Simulation summary

crystal	symmetry	method	volume of the conventional unit cell [Å³]	number of atoms in the cell	volume per atom [Å³]
CrNaO<sub>4</sub>Rb	No. 63	r2SCAN+rVV10	448.8	28	16.03